Computed values

[r²SCAN] InAl3P4 (space group P-43m) (remark: signs depend on the cell's orientation): electronic contribution to the Pockels coefficient r41 = -1.60 pm/V
[r²SCAN] Al12 V1 (space group Im-3, no. 204): total magnetic moment per atom = 0.1 Bohr magnetons per atom
[r2SCAN+U and HSE06] CoTa2O6 (space group P42/mnm): strongest IR peak position = 219 1/cm, intensity of the strongest IR band = 4041 km/mol, summed IR intensity ΣI_IR = 13529 km/mol, highest infrared-active longitudinal optical mode frequency = 877 1/cm
[r2SCAN+rVV10] Na2TlTbCl6 (space group R3): hole effective mass mh* in the (001) plane = 3.8 m_0, hole effective mass along the c axis = 6.0 m_0
[HSE06+D3] W2S2SeTe (space group Cm), sheet, 1 layer: cleavage energy Ecl = 0.3 J/m²
[r2SCAN+rVV10] IrBrCl3 (space group Cc): ρλ product along the least favorable axis = 411 ×10⁻¹⁶ Ω m²
[DD-r2SCANH] CsKCuBrCl6 (space group P4/nmm): theoretical VBM–CBM gap = 1.5 eV
[r2SCAN+rVV10] Ag2 Au1 Cl8 Na1 (space group P2/m, no. 10): Ag-site μ_spin magnitude (incl. SOC) = 0.36 μB
[r2SCAN+rVV10] Ce1 I2 O1 (space group R3m, no. 160): I 5p orbital occupancy per atom = 5.1, iodine 5p band centre (filled states only, valence band top at zero) = -1.99 eV
[HSE06] diamond cubic Si (space group Fd-3m), S on Si's site next to S on Si's site (remark: shallow levels aren't counted): upper limit of the stable charge-state range = 2 e, lowest stable charge state = 0 e
[r2SCAN+rVV10 shifted to the HSE06 gap] C11H11N3O7 (space group P-1, no. 2): refractive index at 589 nm in a direction 49° from the a axis = 1.49, refractive index at 589 nm in a direction 43° from the a axis = 1.80, real part of the refractive index at 589 nm with the electric field 38° off the b axis = 1.87
[PBEsol] MgPt5P (space group P4/mmm), As substituting for P, 1 in 4: N(E) within ~0.4 eV of EF = 0.422 states/eV per atom
[r2SCAN+rVV10] Cl6 K1 Na1 Np1 (space group P-31c, no. 163): electron effective mass mn* (density of states) = 26 m_0, CB effective density of states at room temperature = 3.4e+21 cm^-3, separation between the lowest conduction band and the next one of the same spin = 0.00 eV, E_CBM(opposite spin) − E_CBM = 0.47 eV, hole effective mass mp* = 39 m_0, hole DOS mass mdh = 17 m_0
[r2SCAN+D4] Se2 Ta6 Te1 (space group C2/m, no. 12): exfoliation energy per unit area = 21.9 meV/Å², exfoliation energy E_exf (dispersion term omitted) = 7.09 meV/Å²
[r2SCAN+rVV10] Ag2 Cu1 Fr1 Se2 (space group C2/m, no. 12): m* of holes at 7° from the normal to (100) = 0.40 m_0, hole effective mass along b = 1.1 m_0, hole effective mass at 7 degrees from the crystallographic c direction = 1.4 m_0
[r2SCAN+rVV10] Pm-3m BaMoO3(111) on P6/mmm BaAg5(0001): ideal work of separation (W_sep) = 1.90 J/m², shortest nearest-neighbour distance across the interface = 2.58 angstrom, contact potential difference Φ(BaMoO3) − Φ(BaAg5) = 0.780 eV
[r²SCAN] VMnRh2 (space group P4/mmm): ρλ product along the least favorable axis = 8.21 ×10⁻¹⁶ Ω m², degree of spin polarization of the current = -18 %
[r²SCAN] 4H-SiC–a-SiZrO4 interface (remark: a learned potential made the glass): mass density of the insulator = 3.39 g cm⁻³, ion-clamped dielectric constant of the insulator = 2.97
[r²SCAN] Au1 Nb1 Pd6 (space group P4/mmm, no. 123): position of the reflectivity dip = 440 nm, minimum reflectance of the dip = 61 %
[r2SCAN+rVV10] K2CeYSe4 (space group P2/m): formation energy relative to the convex hull = 6 meV/atom, cohesive energy (E_coh) = 4.71 eV atom⁻¹, volumetric mass density = 4.33 g cm⁻³
[r2SCAN+U+rVV10] Cl6 Li1 Mn1 Tl2 (space group P-3m1, no. 164): local magnetic moment on Mn = 3.93 μB, local magnetic moment on Cl = -0.03 μB
[r²SCAN] Mn1 V3 (space group R-3m, no. 166): ρλ product along the least favorable axis = 13.4 ×10⁻¹⁶ Ω m²
[r2SCAN+U and HSE06] B2 Ca1 Fe2 O7 (space group R32, no. 155): largest thickness-shear coupling k² = 4.4 %, highest e31,f under substrate clamping = 0.48 C m⁻², highest figure of merit for piezoelectric energy harvesting = 4.1 GPa
[HSE03] Ca3AlO (space group Pm-3m), +1% uniaxial strain along [110]: lowest zone-center optical phonon frequency (negative if imaginary) = 150.4 1/cm
[PBEsol] Mg2CuAs2O8 (space group P-1), (001) surface, 12.4 Å film: total magnetic moment per atom = 0.1 Bohr magnetons per atom
[r²SCAN] KH2C10O8S4 (space group P-1, no. 2): K 3p orbital occupancy per atom = 6.0, DOS-weighted average of E − EF over occupied K 3p states = -12.54 eV, H 1s orbital occupancy per atom = 0.4, DOS-weighted average of E − EF over occupied H 1s states = -10.15 eV, C 2p orbital occupancy per atom = 2.1, DOS-weighted average of E − EF over occupied C 2p states = -6.52 eV
[r2SCAN+rVV10] C10H16N2O4 (space group P21, no. 4): mean net atomic charge of C from Bader analysis = 0.08 e, mean net atomic charge of H from Bader analysis = 0.15 e, mean net atomic charge of O from Bader analysis = -0.73 e, mean net atomic charge of N from Bader analysis = -0.12 e
[r²SCAN] Bi1 Pd12 Sc3 (space group P4/mmm, no. 123): ρλ product along the least favorable axis = 29.6 ×10⁻¹⁶ Ω m²
[HSE06] Cl4 Cs1 Cu1 K1 (space group P21/m, no. 11): theoretical smallest valence-to-conduction band separation at the same k-point = 2.47 eV
[r²SCAN] ordered GeS0.5Se1.5 (space group P-1, no. 2): N(E) within ~0.4 eV of EF = 0.285 states/eV per atom
[PBEsol+DMFT] Mn1 Mo1 O4 (space group P4/nbm, no. 125), at the lattice parameters of CaMoO4: theoretical VBM–CBM gap = 3.2 eV
[r2SCAN+rVV10] Rb3LiNp2Se6 (space group C2/m): electric field gradient (EFG) Vzz at lithium nuclei = 0.026 ×10²¹ V/m², ηQ(Li) = 0.43, Li quadrupolar coupling magnitude = 0.025 MHz, highest-frequency Li NQR line = 0.013 MHz